{"formula": "platinum aluminum chromium oxide (PtAlCrO6)", "sg": "No. 102", "xc": "DFT-r2SCAN", "average phonon frequency ⟨ω⟩ [1/cm]": 442, "Debye temperature from the mean phonon frequency [K]": 847, "largest gap in the phonon spectrum [1/cm]": 33, "E_ZPE [meV per atom]": 82.2, "specific heat cv at 298 K [J/(g K)]": 0.416}
{"formula": "intermetallic VCr2Cu", "sg": "No. 67", "xc": "DFT-r2SCAN", "maximum on-site magnetic moment [μB]": 2.44, "saturation magnetisation μ_0M_s [T]": 0.00, "magnitude of the spin polarisation P at the Fermi energy [%]": 0.00, "FM stabilisation energy against the most favourable competing order [meV per magnetic atom]": -185}
{"formula": "yttrium cobalt silicide (Y2Co2Si)", "sg": "No. 15", "xc": "DFT-r2SCAN", "highest spin moment in any atom-centred sphere [μB]": 0.99, "average spin splitting in the highest 1 eV of occupied states [eV]": 0.103, "average spin splitting in the lowest 1 eV of unoccupied states [eV]": 0.089, "highest degree of spin polarisation of an electric current [%]": 26, "stabilization energy of the best altermagnetic state over the best competing magnetic state [meV per magnetic atom]": 4.2}
{"formula": "strontium iron oxide (Sr2Fe2O5)", "sg": "No. 69", "case": "(111) face", "xc": "the study of adsorption in HSE06 (starting from r2SCAN's structures)", "OH adsorption energy (HSE06) [eV]": -0.74}
{"formula": "intermetallic HfAgZnIn", "sg": "No. 99", "xc": "DFT-HSE06", "theoretical band gap [eV]": 0.00}
{"formula": "Sr2MnGe2O7", "sg": "P-421m", "xc": "r2SCAN+U and HSE06", "largest longitudinal component of the piezoelectric stress tensor in any direction [C/m2]": 0.01, "maximum longitudinal piezoelectric coefficient d33* [pC/N]": 0.0, "largest piezoelectric shear constant d [pC/N]": 1.9, "magnitude of the piezoelectric charge constant under hydrostatic pressure [pC/N]": 0.0, "maximum longitudinal piezoelectric voltage coefficient [mV m/N]": 0.4, "max. thickness-mode k² [%]": 0.0}
{"formula": "Na2Cd2TeO6", "sg": "No. 12", "xc": "DFT-r2SCAN", "Cd 4d PDOS per atom integrated over occupied states": 9.9, "Cd 4d-band center vs. VBM (occupied states) [eV]": -6.56, "Te 5s PDOS per atom integrated over occupied states": 0.7, "Te 5s-band center vs. VBM (occupied states) [eV]": -9.25, "Te 5p PDOS per atom integrated over occupied states": 1.3, "Te 5p-band center vs. VBM (occupied states) [eV]": -4.90}
{"formula": "Nd2As4O9", "sg": "No. 2", "xc": "DFT-r2SCAN", "first moment of the normalized neodymium partial phonon density of states [1/cm]": 137, "first moment of the normalized arsenic partial phonon density of states [1/cm]": 234, "first moment of the normalized oxygen partial phonon density of states [1/cm]": 420}
{"formula": "BaO3", "sg": "Aea2", "xc": "r2SCAN+D3(BJ)", "lowest zone-center optical phonon frequency (negative if imaginary) [1/cm]": 38.60, "mean electronic dielectric constant ε∞": 3.001, "n∞ (orientational average)": 1.732}
{"formula": "SrCaHfSnO6", "sg": "F-43m", "xc": "DFT-r2SCAN", "Bader partial charge averaged over Sr sites [e]": 1.64, "Bader partial charge averaged over Ca sites [e]": 1.66, "Bader partial charge averaged over Hf sites [e]": 2.69, "Bader partial charge averaged over Sn sites [e]": 2.62, "Bader partial charge averaged over O sites [e]": -1.44}
{"formula": "MnRhPdGa", "sg": "F-43m", "xc": "PET-OMat-S (machine-learned potential)", "remark": "without LO-TO splitting", "ω_max(Γ) [1/cm]": 217}
{"formula": "calcium pyrophosphate", "sg": "No. 12", "xc": "DFT-r2SCAN", "conduction-band effective mass along the [10−1] axis [m₀]": 0.51, "b-axis electron effective mass [m₀]": 0.55, "me* at 23° from [101] [m₀]": 0.59}
{"formula": "intermetallic Ba2Cu5Al5", "sg": "No. 38", "xc": "DFT-r2SCAN", "unscreened Drude plasma energy [eV]": 2.78, "minimum unscreened ħω_p over polarizations [eV]": 2.56, "first (lowest) plasmon energy [eV]": 11.37, "Q_LSP (−ε′/ε″) at 633 nm": 0.14, "solar energy absorption of an opaque layer [%]": 41, "daylight transmittance of a 10 nm film [%]": 21}
{"formula": "magnesium mercury sulfide (MgHgS2)", "sg": "No. 115", "case": "p-type conduction", "xc": "r2SCAN+SOC", "largest ratio of power factor to scattering time at 300 K [×10¹⁰ W/(m K² s)]": 13, "largest ratio of power factor to scattering time at 600 K [×10¹⁰ W/(m K² s)]": 42, "largest ratio of power factor to scattering time at 900 K [×10¹⁰ W/(m K² s)]": 70}
{"formula": "potassium nickel neptunium oxide (K3NiNp2O9)", "sg": "No. 164", "xc": "r2SCAN+U", "formation energy [eV/atom]": -2.51}
{"formula": "DySCl", "sg": "No. 14", "xc": "DFT-r2SCAN", "remark": "4f levels left out", "linear pressure coefficient of Eg [meV/GPa]": -59.3, "theoretical band-gap deformation potential dE_g/d ln V [eV]": 3.45, "bulk modulus [GPa]": 58.2}